| compound | space group | functional | result |
|---|---|---|---|
| Pd5Hg3 | #65 | DFT-r2SCAN | 300 K resistivity of 8-nm-wide square nanowires calculated with the r²SCAN functional 22.3 μΩ-cm |
| LaSBr | #14 | DD-r2SCANH with spin-orbit coupling | calculated band gap 4.43 eV |